Ge2 N6 Sr5 in C2/c, no. 15 by DFT-r2SCAN → electron Fröhlich parameter αe 1.67, electron polaron binding energy 65 meV, electron polaron effective mass 0.41 m_e, Fröhlich coupling constant α for holes 4.56, polaron binding energy Ep (holes) 187 meV, mean energy of the longitudinal polar phonons 38 meV
Br2 Cl1 In1 Pb1 in Cmcm, no. 63 by r2SCAN+rVV10 → VB1–VB2 splitting 0.39 eV
C1 Mo1 N2 Ta2 in Pm, no. 6 by DFT-PBEsol (remark: without LO-TO splitting) → maximum zone-center phonon frequency (no LO-TO splitting) 742 cm⁻¹
4H-silicon carbide, Ge–B defect pair (Ge_Si–B_Si) by DFT-HSE06 → M_tot (q = 0) 1 Bohr magnetons, M_tot (q = -1) 0 Bohr magnetons
Mg2 Pt3 Ti1 in P4/mmm, no. 123 by DFT-r2SCAN → titanium 3d density of states at the Fermi energy per eV per titanium atom 1.01, platinum 5d density of states at the Fermi energy per eV per platinum atom 0.20
F6 Sc1 V1 in Fm3̄m, no. 225, neutral vanadium monovacancy (v_V), 32-atom supercell by WC → density of states within about 0.4 eV of the Fermi energy 0.482 states/eV per atom, degree of spin polarisation around EF 62.52 %, cell spin magnetic moment 3.053 Bohr magnetons, maximum spin magnetic moment on a single atom 0.968 Bohr magnetons
Bi1 Sb1 Te3 in R3m, no. 160, Bi self-interstitial (Biᵢ) by DFT-HSE06 (remark: further charges may be stable) → (2+/3+) thermodynamic transition level above the valence band edge 0.64 eV, (2+/3+) thermodynamic transition level below the conduction band edge 0.00 eV, (1+/2+) thermodynamic transition level above the valence band edge 0.64 eV, (1+/2+) thermodynamic transition level below the conduction band edge 0.00 eV, (0/1+) thermodynamic transition level above the valence band edge 0.64 eV, (0/1+) thermodynamic transition level below the conduction band edge 0.00 eV
Al2 As1 Sb1 in P4/mmm, no. 123, uniaxially strained by +2.4% along [110] by DFT-PBEsol (remark: doubtful) → strain energy per atom 4.571 meV atom⁻¹
Si1 Ta1 Y1 in P4/nmm, no. 129 by DFT-r2SCAN → computed electronic band gap Eg with SOC included 0.00 eV
SRO in Pnma, no. 62 by DFT-r2SCAN → total magnetic moment per atom 0.4 μB/atom; vs experiment: saturation moment per atom 0.32 μB
As1 H1 Mg2 in R3̄m, no. 166 by DFT-PBEsol → average volume per atom 16 Å³/atom
Li5 O5 Pa1 in C2/m, no. 12 by r2SCAN shifted to the HSE06 gap + SOC → RI (long-wavelength limit) 1.78, ε_inf 3.16, refractive index at a wavelength of 589 nm 1.81, Δn(λ → ∞) 0.035, optical birefringence at 589 nm 0.038, Abbe number Vd 40
F6 Hg1 Li1 Na2 in P1, no. 1 by DFT-r2SCAN → main component Vzz of the EFG tensor at Li -0.191 ×10²¹ V/m², asymmetry parameter of the electric field gradient at Li 0.07, absolute value of eQV_zz/h at the lithium nucleus 0.185 MHz, highest Li NQR frequency 0.092 MHz
B8 Cu16 Ga6 S32 Zn1 Zr1 in C2, no. 5 by r2SCANh → computed band-gap energy 1.7 eV
Rh4IrPd in P4/mmm by DFT-r2SCAN → average volume per atom 14 Å³/atom
Rh12IrPt3 in P4/mmm by DFT-r2SCAN → real part ε1 of the complex permittivity for 633 nm light -35, imaginary part of the dielectric constant at a wavelength of 633 nm 31
wurtzite gallium nitride in P6₃mc, no. 186, Fe replacing Ga (Fe_Ga), in the growth limit that most favours this defect by r2SCAN with HSE06 band edges → ΔEf(q = +3) with the Fermi energy at the VBM 0.94 eV, ΔEf(q = +2) with the Fermi energy at the VBM 0.75 eV, ΔEf(q = +1) with the Fermi energy at the VBM 0.90 eV, ΔEf(q = 0) with the Fermi energy at the VBM 1.43 eV, ΔEf(q = -1) with the Fermi energy at the VBM 4.46 eV
In1 S3 Sb1 in C2/m, no. 12, (100) in-plane biaxial strain of -0.5% by DFT (LDA) → strain energy per atom 0.390 meV atom⁻¹, direction-averaged in-plane stress σip (positive for tension) -0.546 GPa
Ag5BiO5 in C2/m by DFT-r2SCAN → DOS at EF with SOC 0.23 per eV per atom
film of LaSF(001) (P4/nmm) on MgGeAs₂(110) (I4̄2d), lattice match 3 by r2SCAN+rVV10 → ideal work of separation (W_sep) 0.833 J/m2, minimum interfacial distance 2.39 angstrom, dipole potential step across the interface -0.547 eV
B2 O6 Sn1 Zr1 in R3̄, no. 148 by DFT-r2SCAN → energy above hull (E_hull) 81 meV atom⁻¹, E_coh per atom 6.46 eV per atom, volumetric mass density 4.48 g/cm3, energy of formation including the spin-orbit interaction -2.614 eV per atom
Ge1 Pt2 in I4/mmm, no. 139 by RPBE → hydrogen adsorption energy calculated with the RPBE functional -0.32 eV
a-SiO₂-La₂O₃-Al₂O₃ (molar ratio 63:29.5:7.5) by DFT-r2SCAN (remark: a learned potential made the glass) → energy of formation (E_form) -3.329 eV per atom
Ir3 Ni7 (112̄) in C2/m, no. 12 by DFT-r2SCAN (remark: on (11−2), O next to Ni, H to Ir) → kinetic barrier to dissociation of surface-bound H₂O with the r2SCAN meta-GGA 0.76 eV, r2SCAN activation energy for H₂O dissociation from the gas phase 0.25 eV, ETS(H₂O dissociation, r²SCAN) 0.248 eV